DFT results

- Li2BeSi [P6_3/mmc, No. 194]: r2SCAN electron-phonon resistivity at 300 K 26 micro-ohm cm
- BrF [Cmc2_1, No. 36]: r2SCAN+rVV10 crystallographic density D_x 3.67 g cm⁻³, energy above the convex hull of competing phases 172 meV/atom, cohesive energy per atom 1.65 eV/atom